First-principles data

| crystal | space group | functional | ab-plane effective electron mass [mₑ] | electron effective mass along the c axis [mₑ] |
|---|---|---|---|---|
| Rb2IrBr4F2 | I4/mmm | r²SCAN+rVV10 | 8.2 | 7.5 |